DFT results

* Nb2Cr2C3 [C2/m]: r²SCAN cell volume V (14 atoms) 155.7 Å³
* rock-salt ZrN [Fm-3m]: CHGNet 0.3.0 (machine-learned potential) cell volume V 98.28 Å³, number of atoms in the cell 8
* NiPtNb2Si2 [P21/m]: GGA-PBE cell volume V 174.8 Å³, number of formula units Z 2
* WV3In12O28 [Imm2]: r²SCAN cell volume V 1067 Å³, number of atoms in the cell 88, volume per atom 12.13 Å³
* Zr3Si5C8 [P-4]: rSCAN cell volume V 198.1 Å³, number of formula units Z 1
* Ru4Pt5Rh [P4/mmm]: HSE cell volume V 141.5 Å³, number of atoms in the cell 10
* claudetite (As2O3) [P21/c]: MS2 cell volume V 334.4 Å³, number of atoms in the cell 20
* CsLuS2 [R-3m]: r²SCAN cell volume V (hexagonal axes, Z = 3) 334.9 Å³
* BiCaKCl6 [P21]: HSE cell volume V 571.1 Å³, number of atoms in the cell 18
* Hg3SSeTe [P3m1]: PET-OMat-S (machine-learned potential) cell volume V (6 atoms) 189.1 Å³
* Sr2Au2PSb [Amm2]: r2SCAN+D4 cell volume V 306.3 Å³, number of atoms in the cell 12
* GeSc2Se2Te2 [Imm2]: PET-OMAD-S (machine-learned potential) cell volume V (Z = 2) 356.0 Å³